DFT results

1. KAg2P (I4/mmm): r²SCAN+rVV10 net magnetic moment 0.00 μB/atom
2. KBiZr2O6 (R3): r2SCAN net magnetic moment 0.00 μB/atom
3. CsRu2P2 (I4/mmm): PBE net magnetic moment 0.00 μB/atom
4. Yb6Ni3Al7O24 (C2/c): r²SCAN+U (remark: the magnetic order is undecided) net magnetic moment 0.03 μB/atom
5. Nd6Ti8O25 (Cmc2_1): r2SCAN (remark: 4f moments left out) net magnetic moment 0.00 μB/atom
6. VMoH3 (P4/nmm): r2SCAN net magnetic moment 0.00 μB/atom
7. ZnAs2 (zinc diarsenide) (C222_1): r²SCAN+rVV10 net magnetic moment 0.00 μB/atom
8. LiYTe2 (R-3m): r2SCAN net magnetic moment 0.00 μB/atom
9. CaSi6 (Cmcm): r2SCAN net magnetic moment 0.00 μB/atom
10. NdReOsB2 (Fdd2): r2SCAN (remark: 4f moments left out) net magnetic moment 0.00 μB/atom
11. PbPtI6 (P312): optB86b-vdW net magnetic moment 0.00 μB/atom
12. ZrHCl (R-3m): r²SCAN+rVV10 net magnetic moment 0.00 μB/atom
13. MnSn2F6 (C2/c): r²SCAN+U net magnetic moment 0.00 μB/atom
14. TlSe (thallium monoselenide) (R-3m): r2SCAN net magnetic moment 0.00 μB/atom
15. NbSeBr (C2/m): r2SCAN net magnetic moment 0.00 μB/atom
16. CsV3Bi4Sb (P6/mmm): r2SCAN net magnetic moment 0.08 μB/atom
17. K2Pb2Ge2O7 (R-3m): r2SCAN net magnetic moment 0.00 μB/atom
18. NaNbO3 (R3m): r²SCAN+rVV10 net magnetic moment 0.00 μB/atom
19. Lu(OH)F2 (Pnma): PBE net magnetic moment 0.00 μB/atom
20. Y2Ni2In (Cmmm): r2SCAN net magnetic moment 0.00 μB/atom
21. LaCrOTe2 (Pnma): r2SCAN net magnetic moment 0.00 μB/atom
22. LuScF6 (Fm-3m): PBE0 net magnetic moment 0.00 μB/atom
23. KScO2 (R-3m): r2SCAN net magnetic moment 0.00 μB/atom
24. Cs2S2O6 (cesium dithionate) (P6_3mc): r2SCAN net magnetic moment 0.00 μB/atom